CrO6Zn3 (space group #146) / MACE-MPA-0 (machine-learned potential) / lowest optical-branch frequency at the BZ center (negative for an imaginary mode): 103.1 cm^-1
Al10TiW (space group #149) / hybrid DFT (HSE06) / lowest optical-branch frequency at the BZ center (negative for an imaginary mode): 129.4 cm^-1
Ag2Al (space group #12) / PET-MAD-S 1.6 (machine-learned potential) / lowest optical-branch frequency at the BZ center (negative for an imaginary mode): 64.28 cm^-1
CSe (space group #62), at 1 GPa / rVV10 / lowest optical-branch frequency at the BZ center (negative for an imaginary mode): -65.92 cm^-1
D03 Fe3Ga, at 6 GPa / DFT (LDA) / lowest optical-branch frequency at the BZ center (negative for an imaginary mode): 222.2 cm^-1
Be2Cd3STe4 (space group #44), at 4 GPa / DFT (r2SCAN) / lowest optical-branch frequency at the BZ center (negative for an imaginary mode): 22.74 cm^-1 / orientationally averaged electronic relative permittivity εr,∞: 7.278 / direction-averaged n(0): 2.698
BaGa2In2 (space group #139), +2.4% biaxial strain in the (110) plane / PET-MAD-S 1.6 (machine-learned potential) / lowest optical-branch frequency at the BZ center (negative for an imaginary mode): 59.32 cm^-1
BHfNaO4 (space group #82) / MACE-MPA-0 (machine-learned potential) / lowest optical-branch frequency at the BZ center (negative for an imaginary mode): 124.6 cm^-1
InAlPSb (space group Pmm2) / DFT (PBEsol) / lowest optical-branch frequency at the BZ center (negative for an imaginary mode): 30.74 cm^-1
Cl6Li2Re (space group #148) / rVV10 / lowest optical-branch frequency at the BZ center (negative for an imaginary mode): 92.86 cm^-1
ordered Ta0.5Nb1.5Ni (space group #38) / PET-MAD-S 1.6 (machine-learned potential) / lowest optical-branch frequency at the BZ center (negative for an imaginary mode): 104.7 cm^-1
RbCl2 (space group I4/mmm), on the lattice of CsCl2 / r2SCAN+D4 / lowest optical-branch frequency at the BZ center (negative for an imaginary mode): 23.65 cm^-1 / orientationally averaged electronic relative permittivity εr,∞: 2.706 / direction-averaged n(0): 1.645 / optical birefringence (extraordinary minus ordinary): 0.605